{"compound": "NpI2Cl5", "space_group": "P-1", "method": "r²SCAN+rVV10", "energy above the convex hull [meV/atom]": 65, "cohesive energy of the solid [eV per atom]": 3.16, "crystal density [g/cm^3]": 4.13, "formation energy with SOC [eV per atom]": -1.373}
{"compound": "ZnFeP2O7", "space_group": "P-1", "method": "r²SCAN+U", "energy above the convex hull [meV/atom]": 20, "crystal density [g/cm^3]": 3.85}